Computed values

## B₄O₁₁Sc₂Sr₂ (No. 2), electron transport
HSE06 + spin-orbit coupling results
remark: The electrons are so heavy that they may hop rather than move in bands, which the calculation assumes
thermopower at 300 K for a doping level of 1e+18 cm⁻³: -727 uV/K
thermopower at 300 K for a doping level of 1e+19 cm⁻³: -529 uV/K
thermopower at 300 K for a doping level of 1e+20 cm⁻³: -332 uV/K
thermopower at 300 K for a doping level of 1e+21 cm⁻³: -140 uV/K

## Fm-3m LaTe(100) on Fm-3m NaF(100)
r²SCAN+rVV10 with HSE06 band edges results
remark: this method failed a lab check: a barrier's change between two metals on one substrate
n-type Schottky barrier: 1.40 eV
p-type Schottky barrier: 7.44 eV

## NSc₂Zn(001) surface (No. 63), film thickness 4.4 Å
r²SCAN results
N(E) within ~0.2 eV of EF: 0.903 states/eV per atom

## Bi₂O₁₁Ti₄ (No. 12)
HSE06 results
high-frequency dielectric constant: 5.62
refraction index: 2.37
n_max − n_min: 0.168
electronic zero-frequency reflectivity R(0): 0.165
αe: 30.0 Å³ per formula unit

## YPd3Bi3 (C2/m)
r²SCAN+rVV10 results
crystallographic density Dx: 10.58 g/cm^3
energy above the convex hull of competing phases: 188 meV per atom
cohesive energy of the solid: 4.06 eV/atom
density of states at the Fermi level: 0.49 per eV per atom

## Al₂Ta₃Zr₃ (No. 155)
vdW-DF-cx results
remark: doubtful: it includes the strain energy of another functional's geometry
heat of formation: -0.10 eV/atom

## Fe3AsN (I4/mcm)
r²SCAN results
principal EFG component Vzz at the As site: -8.08 ×10²¹ V/m²
ηQ(As): 0.00
As NQCC (absolute value): 60.7 MHz
highest As NQR frequency: 30.4 MHz
principal EFG component Vzz at the N site: 1.37 ×10²¹ V/m²
ηQ(N): 0.00

## B₆Mg₂Nb (No. 191)
r²SCAN results
interband part of Im ε(ω) at a photon energy of 3 eV: 14
interband part of Im ε(ω) at a photon energy of 5 eV: 11

## Cs₃HSe (No. 59)
r²SCAN+rVV10 results
E_above_hull: 40 meV per atom
cohesive energy of the solid: 2.35 eV/atom
crystallographic density Dx: 4.29 g/cm^3

## PuTa3O10 (Fddd)
r²SCAN results
E_above_hull: 0.0 meV per atom
cohesive energy of the solid: 7.09 eV/atom
crystallographic density Dx: 8.25 g/cm^3
ΔEf with SOC: -3.132 eV/atom

## tetragonal Ba₂OTe (001) on a cubic rubidium hexachlorostannate (100) substrate
r²SCAN+rVV10 results
W_sep: 0.216 J/m^2
minimum interfacial distance: 3.22 Å
interface dipole: 0.153 eV

## Sb₂SrZn₂ (No. 62)
r²SCAN+rVV10 results
minimum Zn–Sb interatomic distance: 2.62 Å
minimum Sr–Sb interatomic distance: 3.38 Å